| Crystal | Space group | Theory | Remark | Total magnetic moment per formula unit [μB] |
|---|---|---|---|---|
| Eu₂Ge₃SiZn₄ | Amm2 | PBEsol+D3(BJ)+U | another spin order may be lower | 14.13 |
| K₃O₁₂U₄ | P4mm | r²SCAN+U | - | 0.00 |